Sr2Pa2O5Se2 (I4/mmm); r2SCAN; unit cell volume (22 atoms): 469.0 Å³
bcc Fe; PBE; unit cell volume (2 atoms): 23.16 Å³